DFT results

Task: estimate the r2SCAN result for NpBa₆O₈ (Fm-3m).
Answer: unit cell volume 1298 Å³ and number of formula units Z 4

Task: estimate the SevenNet-l3i5 (machine-learned potential) result for SrBaO₂ (P4/mmm).
Answer: cell volume 80.24 Å³, number of formula units Z 1 and volume per atom 20.06 Å³

Task: estimate the HSE06 result for ZrPt2Sn (P42/mmc).
Answer: conventional cell volume (16 atoms) 299.5 Å³ and volume per atom 18.72 Å³

Task: estimate the PBE+D3(BJ) result for SnSSe (P2/m) (remark: doubtful).
Answer: conventional cell volume (6 atoms) 144.6 Å³ and volume per atom 24.10 Å³

Task: estimate the MACE-MPA-0 (machine-learned potential) result for SrCu2O2 (I41/amd).
Answer: unit cell volume 301.5 Å³ and number of atoms in the cell 20

Q: What does r2SCAN+U give for RuCuAc₂O₆ (I4/m)?
A: The volume of the conventional unit cell (20 atoms) is 258.8 Å³.

Task: estimate the r2SCAN result for thallium(I) triiodide (Pnma).
Answer: unit cell volume (Z = 4) 669.0 Å³

Task: estimate the rev-vdW-DF2 result for 2H-copper(I) aluminate.
Answer: volume of the conventional unit cell 81.51 Å³ and number of atoms in the cell 8

Task: estimate the PET-OMAD-S (machine-learned potential) result for Pt₂BaAsSb (P2₁/m).
Answer: unit cell volume 221.9 Å³, number of formula units Z 2 and volume per atom 22.19 Å³

Q: What does SevenNet-0 (machine-learned potential) give for ScGa2AlN4 (P-42m)?
A: The cell volume is 97.18 Å³, the number of formula units Z is 1 and the volume per atom is 12.15 Å³.

Q: What does r2SCAN give for Hf2Ag2N (R-3m)?
A: The cell volume (hexagonal axes, 15 atoms) is 248.0 Å³.

Q: What does PBEsol give for Zr3Ta4C7 (R3m)?
A: The unit cell volume (hexagonal axes, 42 atoms) is 489.6 Å³ and the volume per atom is 11.66 Å³.